Q: What does r2SCAN give for Co substituting for Ta in TaCr2 in Fd-3m (1 in 8)?
A: The energy of substitution is 1.70 eV.

Q: What does r2SCAN give for Y4Mg3Ag in P4/mmm?
A: The average imaginary part of the interband relative permittivity (800–2500 nm) is 25.

Task: estimate the r2SCAN+U result for MnGa2WO8 in Cmmm.
Answer: convex hull distance ΔE_hull 41 meV/atom and density 6.87 g/cm³

Task: estimate the r2SCAN result for Ca2IrPtZn in Imm2.
Answer: calcium 3d density of states at the Fermi energy per eV per calcium atom 0.16, iridium 5d density of states at the Fermi energy per eV per iridium atom 0.35, platinum 5d density of states at the Fermi energy per eV per platinum atom 0.14 and zinc 3d density of states at the Fermi energy per eV per zinc atom 0.011

Q: What does r2SCAN give for Ca2Rh3Si5 in C2/c?
A: The elastic constant C46 is -12.4 GPa.

Task: estimate the r2SCAN+rVV10 result for Bi3SbAs4 in Pm-3m.
Answer: enthalpy of formation 0.03 eV atom⁻¹

Task: estimate the r2SCAN+rVV10 result for Cs2NpI4Cl2 in C2/m.
Answer: E(VB) − E(VB−1) in the spin channel of the valence-band maximum 0.04 eV

Q: What does r2SCAN+D4 give for the (10-17) surface of PtB in R-3m?
A: The workfunction is 4.20 eV.